Simulation summary

r2SCAN predicts that Ca3NiPd in P21/m has an interband imaginary permittivity ε″ at 3 eV of 6.5 and an interband imaginary permittivity ε″ at 5 eV of 3.8. r²SCAN+rVV10 gives C₁₇H₁₁AuClN₅Pt in #36 a principal EFG component Vzz at the Cl site of 18.1 ×10²¹ V/m², an EFG asymmetry parameter η at the Cl site of 0.14, an unsigned quadrupole coupling constant (QCC) of Cl of 35.8 MHz and a highest Cl NQR frequency of 17.9 MHz. r2SCAN predicts that BaSiO₃ in #15 (T = 600 K) has a frequency below which phonons contribute 50% of κL of 42 cm^-1 and a frequency below which phonons contribute 90% of κL of 118 cm^-1. r2SCAN predicts that the Pr-Ni compound Pr₇Ni₃ in #186 has an unscreened Drude plasma energy of 1.82 eV, a lowest bare plasma energy over all polarisations of 1.72 eV, a lowest plasmon frequency of 11.37 eV, a negative of the ratio of the real to the imaginary part of the permittivity at 633 nm of 0.20, a solar absorptance of an opaque sample of 35 % and a luminous transmittance T_lum for a 10 nm thin film of 20 %. r²SCAN+U predicts that CrTiNbO6 in P42nm has a first-order pressure coefficient of the electronic gap of -9.6 meV/GPa, a theoretical bandgap volume deformation potential αV of 2.16 eV, a theoretical direct-gap volume deformation potential aV of 1.99 eV, a d(log moment)/d(log volume) of 0.23 and a bulk modulus B of 226 GPa. r2SCAN predicts that the Mg-Co-Al compound MgCo₂Al₉ in #191 has a NN Co–Al separation of 2.28 angstrom and a NN Mg–Al separation of 3.41 angstrom. r²SCAN+rVV10 gives BaGdAgSe2S in Cmcm an energy separation to the next valence band of the same spin of 0.04 eV. r2SCAN gives the Zr-Ni-Ga compound ZrNiGa in #190 a formation energy per atom of -0.69 eV per atom.